First-principles data

Al9Tl3N2 [P-3m1, #164]
functional: r2SCAN
volume of the unit cell (Z = 1): 256.0 Å³

W7Mo [P-4m2, #115]
functional: EAM (force field)
volume of the conventional unit cell (8 atoms): 132.9 Å³
volume per atom: 16.61 Å³